DFT results

formula & space group & functional & volume of the conventional unit cell (Z = 4) [Å³] \\
\hline
Ga2SiTe & I-42d, no. 122 & r2SCAN+rVV10 & 407.8 \\